Computed values

## La2IrO6 (P2_1/c)
PBEsol+DMFT at 600 K results
magnetic ions' share of the states at the poorer edge of the gap by DMFT, taken as 0 if there is no gap or a wide band sets it: 43 %

## YRu3Te3O18 (R32), double counting: following, bands: pbesol, kelvin: 600
PBEsol+DMFT at 600 K results
magnetic ions' share of the states at the poorer edge of the gap by DMFT, taken as 0 if there is no gap or a wide band sets it: 46 %

## TiFe6Ge6 (P6/mmm)
r2SCAN+DMFT at 600 K with a fixed double counting results
magnetic ions' share of the states at the poorer edge of the gap by DMFT, taken as 0 if there is no gap or a wide band sets it: 0.00 %
mean lasting moment of the Fe atoms by DMFT: 1.12 μB

## Mn3FeBe2B4 (Amm2), double counting: fixed, bands: pbesol, kelvin: 600
PBEsol+DMFT at 600 K with a fixed double counting results
magnetic ions' share of the states at the poorer edge of the gap by DMFT, taken as 0 if there is no gap or a wide band sets it: 0.00 %

## ZnTi2Te4 (Fd-3m), double counting: fixed, bands: pbesol, kelvin: 600
PBEsol+DMFT at 600 K with a fixed double counting results
magnetic ions' share of the states at the poorer edge of the gap by DMFT, taken as 0 if there is no gap or a wide band sets it: 0.00 %

## 1:2 ordered perovskite barium cobalt tantalate, double counting: following, kelvin: 600
r2SCAN+DMFT at 600 K results
magnetic ions' share of the states at the poorer edge of the gap by DMFT, taken as 0 if there is no gap or a wide band sets it: 0.00 %

## Mn2TiTe4 (C2/m)
PBEsol+DMFT at 600 K with a fixed double counting results
magnetic ions' share of the states at the poorer edge of the gap by DMFT, taken as 0 if there is no gap or a wide band sets it: 0.00 %
mean lasting moment of the Mn atoms by DMFT: 4.04 μB

## CoPd5Si3 (Amm2), double counting: fixed, bands: r2scan, kelvin: 600
r2SCAN+DMFT at 600 K with a fixed double counting results
magnetic ions' share of the states at the poorer edge of the gap by DMFT, taken as 0 if there is no gap or a wide band sets it: 0.00 %